[r2SCAN] Ta-Zn-Al compound Ta2ZnAl (space group Amm2), biaxial ε_∥ = +3%, (001) plane: maximum first-shell bond length around tantalum = 3.095 Å, ε_⊥ (normal to the (001) plane) = -2.221 %